| Formula | Theory | Separation work [J m-2] | d$_{min}$ (film–substrate) [Å] | Interface dipole potential [eV] |
|---|---|---|---|---|
| monoclinic ZrSe$_3$(001)/trigonal Ge$_2$Sb$_2$Te$_5$(0001) | r2SCAN+rVV10 | 0.32 | 3.78 | 0.30 |
| tetragonal Ba$_2$ZrO$_4$(001)/trigonal Ba$_5$Nb$_4$O$_{15}$(0001) | r2SCAN+rVV10 | 0.729 | 2.53 | 0.125 |